Simulation summary

| compound | symmetry | functional | remark | result |
|---|---|---|---|---|
| inverse Heusler Mn<sub>2</sub>FeGa | No. 216 | GGA-PBEsol | doubtful | cell volume 182.3 Å³; number of formula units Z 4; volume per atom 11.39 Å³ |
| KMgTeCl | No. 14 | r2SCAN+rVV10 | - | volume of the conventional unit cell (16 atoms) 477.1 Å³ |
| Zr<sub>3</sub>SiO<sub>8</sub> | No. 215 | r²SCAN | - | cell volume V (12 atoms) 127.3 Å³ |
| TiV<sub>4</sub>W | No. 216 | SevenNet-l3i5 (machine-learned potential) | - | volume of the unit cell (24 atoms) 352.5 Å³ |